DFT results

| Compound | Case | Method | Lattice heat conductivity [W/m·K] | κ_lat without phonon-isotope scattering [W/m·K] | Lattice thermal conductivity of a polycrystal with 100 nm grains [W/m·K] | Phonon thermal diffusivity Dph [mm²/s] | CV per unit volume [MJ/(m³ K)] | Heat-capacity-weighted relative anharmonic linewidth (% of phonon frequency) |
|---|---|---|---|---|---|---|---|---|
| half-Heusler BiRhZr | evaluated at temperature T = 600 K | r2SCAN | 6.1 | 6.2 | 3.9 | 3.3 | 1.87 | 1.2 |